Computed values

With r2SCAN+rVV10, we obtain for BeHfN2 (P3m1) a net moment per formula unit of 0.00 μB.
With r2SCAN+rVV10, we obtain for Ba3Pb2Sn2Ge2 (P-1) a total spin moment per formula unit of 0.00 μB.
Calculations on Fe3Ni4 (R3) with r2SCAN+rVV10 (remark: another spin order may be lower) yield a net moment of 11.60 μB/formula unit.
With DFT-r2SCAN, we obtain for MgZn3Se4 (P-43m) a total spin moment of 0.00 μB per formula unit.